r²SCAN gives ordered Mg₀.₂₅Cd₀.₅Zn₀.₂₅Te (Cm, No. 8) a hole mass (harmonic mean over directions) of 0.306 m_e.
r²SCAN gives Sr₂OTe (P4/nmm, No. 129) (at 8 GPa) a hole mass (harmonic mean over directions) of 0.639 m_e and a median energy of the optical transitions of 6.362 eV.
r²SCAN gives Zr3GeO8 (I-42m) a hole mass (harmonic mean over directions) of 2.001 m_e.
rev-vdW-DF2 gives OsC₄O₄ (Ibam, No. 72) a hole mass (harmonic mean over directions) of 2.163 m_e.
GAM predicts that ZnGa₄As₄S (R3m, No. 160) (remark: doubtful: the gap is so narrow that the bands may be inverted) has a hole mass (harmonic mean over directions) of 0.062 m_e.
r²SCAN gives 15R-ZnS (R3m, No. 160) (+0.75% shear strain between [1-100] and [11-20]) a hole mass (harmonic mean over directions) of 0.443 m_e, an energy relative to the unstrained cell of 0.107 meV/atom and a shear stress of 0.250 GPa. When unstrained ZnS (phase not stated) is measured, the hole mass is 0.59 m_e.
rev-vdW-DF2 gives CuC₂N₃ (Cmcm, No. 63) (remark: doubtful) a hole mass (harmonic mean over directions) of 1.089 m_e.
sX-LDA gives rock-salt BaO (Fm-3m) (+1.5% shear strain between [001] and [110]) (remark: doubtful) a hole mass (harmonic mean over directions) of 0.905 m_e.
HLE16 predicts that LaYO3 (Imma) (+2% biaxial strain in the (100) plane, other dimensions held) has a hole mass (harmonic mean over directions) of 1.654 m_e.
TASK gives Sr₂AuO₂Br (R3̄m, No. 166) (remark: doubtful) a hole mass (harmonic mean over directions) of 6.960 m_e.
LDA predicts that SrPdO₃ (P6₃mc, No. 186) has a hole mass (harmonic mean over directions) of 2.355 m_e.
GGA-PBEsol predicts that Na₂Ba₂BiSb (P4̄m2, No. 115) (remark: doubtful) has a hole mass (harmonic mean over directions) of 0.954 m_e.